DFT results

With r²SCAN+U+rVV10, we obtain for Tl6Fe3Br14 (P1) a barycentre of the filled part of the Br 4p band referenced to the valence band edge E_v of -2.03 eV.

Calculations on the potassium tin vanadium chloride KSnVCl₆ (P312) with r²SCAN+U+rVV10 yield a barycentre of the filled part of the V 3d band referenced to the valence band edge E_v of -2.53 eV, an occupation n_3p per Cl atom of 5.5 and a barycentre of the filled part of the Cl 3p band referenced to the valence band edge E_v of -3.16 eV.

Calculations on CsYBeTe3 (Cmcm) with r²SCAN+rVV10 yield a barycentre of the filled part of the Te 5p band referenced to the valence band edge E_v of -2.02 eV.

With r²SCAN+rVV10, we obtain for Fe1 K4 P2 S8 (P1̄) a barycentre of the filled part of the S 3p band referenced to the valence band edge E_v of -2.96 eV.